Simulation summary

intermetallic SrTl (Pm-3m); r2SCAN meta-GGA; unscreened Drude plasma frequency ħω_p 5.77 eV; first (lowest) plasmon energy 6.71 eV; plasmonic figure of merit −ε′/ε″ at 633 nm 1.6; αs (opaque sample) 29 %; fraction of daylight transmitted by a 10-nm-thick film 50 %; mean interband ε″ (800–2500 nm) 23
CaAgCoF6 (Cc); r2SCAN+U (remark: has imaginary modes); largest imaginary phonon frequency -17 cm-1; maximum phonon frequency 511 cm-1; highest zone-center longitudinal optical phonon frequency 501 cm-1
intermetallic Ni3Ir2 (R-3m); r2SCAN meta-GGA; orbital-resolved DOS at EF for Ni 3d (eV⁻¹ per Ni atom) 1.03; orbital-resolved DOS at EF for Ir 5d (eV⁻¹ per Ir atom) 0.91
intermetallic YZnAl (Pnma); r2SCAN meta-GGA; d ln M/d ln V -1.62; modulus of hydrostatic compression 75.3 GPa